Formula & Space group & Method & Result \\
\hline
Ta2WNi2B & Cmcm & PBE & crystal density 14.20 g/cc; formation energy with respect to competing phases 51 meV per atom; atomisation energy per atom 7.14 eV per atom; total DOS at the Fermi energy 0.46 per eV per atom \\
AsHF$_6$ & P1, no. 1 & r2SCAN+D4 & crystal density 3.35 g/cc; formation energy with respect to competing phases -20 meV per atom \\
Sc$_4$Sn$_2$Ge & I-42d, no. 122 & r2SCAN & crystal density 5.13 g/cc; formation energy with respect to competing phases 30 meV per atom; atomisation energy per atom 4.56 eV per atom; total DOS at the Fermi energy 0.18 per eV per atom \\
ZrGe & Pnma, no. 62 & PBE & crystal density 7.16 g/cc; formation energy with respect to competing phases -20 meV per atom; atomisation energy per atom 5.78 eV per atom; total DOS at the Fermi energy 0.19 per eV per atom \\
Ca$_2$FePdO$_4$ & I4/mmm, no. 139 & r2SCAN & crystal density 5.15 g/cc; atomisation energy per atom 5.15 eV per atom \\
Mn$_4$CuAl$_3$ & I4/mmm, no. 139 & r2SCAN & crystal density 5.64 g/cc; atomisation energy per atom 3.66 eV per atom; total DOS at the Fermi energy 0.565 per eV per atom \\
V4O2NH & Pm & r2SCAN & crystal density 5.65 g/cc; formation energy with respect to competing phases 225 meV per atom; atomisation energy per atom 5.29 eV per atom; total DOS at the Fermi energy 0.28 per eV per atom \\
K2LiCuTe2 & Ibam & PBE & crystal density 3.85 g/cc; formation energy with respect to competing phases 42 meV per atom; atomisation energy per atom 2.75 eV per atom \\